Computed values

[r2SCAN+rVV10] germanium ditelluride (I4̄2d, tetragonal): heat of formation = -0.02 eV atom⁻¹
[HSE06] Lu1 N3 Zr2 (P3̄m1, trigonal): heat of formation = -1.88 eV atom⁻¹
[SCAN+rVV10] Cl4 Na2 Sn1 (Cmmm, orthorhombic): heat of formation = -1.67 eV atom⁻¹
[r2SCAN+rVV10] Cl1 Cs2 N3 (P4/mbm, tetragonal): heat of formation = -0.95 eV atom⁻¹
[r2SCAN+rVV10] C₃₂H₂₈Cl₂CuN₄O₂ (P1̄, triclinic): heat of formation = -0.10 eV atom⁻¹
[PBE+D3] F6 Gd1 K3 (P2₁/c, monoclinic): heat of formation = -3.35 eV atom⁻¹
[r2SCAN] Ti₅Si₂C₃ MAX phase: heat of formation = -0.90 eV atom⁻¹
[revTPSS] Fe2CoGa (F-43m): heat of formation = -0.19 eV atom⁻¹
[r2SCAN+rVV10] Ba2 S8 Zr3 (C2/m, monoclinic): heat of formation = -2.03 eV atom⁻¹
[r2SCAN] La2CrNi3As4 (P-4m2): heat of formation = -0.88 eV atom⁻¹
[r2SCAN+rVV10] Al1 Ga1 P2 S8 (P222, orthorhombic): heat of formation = -0.57 eV atom⁻¹
[r2SCAN] Pt3 Sc1 Zn2 (P4/mmm, tetragonal): heat of formation = -0.85 eV atom⁻¹
[r2SCAN] Sr3CrN4 (Pnma): heat of formation = -1.05 eV atom⁻¹
[r2SCAN+rVV10] C₁₀H₁₁ClO₂ (P1̄, triclinic): heat of formation = -0.23 eV atom⁻¹
[r2SCANh] Ge1 S3 Sn1 (P2₁/c, monoclinic): heat of formation = -0.45 eV atom⁻¹
[PBEsol] Fe2Co4AlGaC2 (I4/mmm): heat of formation = -0.22 eV atom⁻¹
[r2SCAN] Bi5 O12 Ru2 (C2/m, monoclinic): heat of formation = -1.23 eV atom⁻¹
[r2SCAN] Co2 Dy1 Ge2 (I4/mmm, tetragonal): heat of formation = -0.56 eV atom⁻¹
[r2SCAN+rVV10] F2 Fe1 Mn1 Se2 (Pm, monoclinic) (remark: doubtful: it includes the strain energy of another functional's geometry): heat of formation = -1.33 eV atom⁻¹
[r2SCAN] Ag1 Ba1 Pd1 Sb2 (P4/nmm, tetragonal): heat of formation = -0.77 eV atom⁻¹
[r2SCAN] In3 Nb1 O4 (Imm2, orthorhombic): heat of formation = -1.69 eV atom⁻¹
[r2SCAN+rVV10] Y4SeS2 (R-3m): heat of formation = -1.97 eV atom⁻¹
[r2SCAN] In2 Mg1 Ti1 (P4/mmm, tetragonal): heat of formation = -0.15 eV atom⁻¹
[r2SCAN+rVV10] Mg5 Se8 Sn3 (R3̄m, rhombohedral) (remark: doubtful: it includes the strain energy of another functional's geometry): heat of formation = -1.02 eV atom⁻¹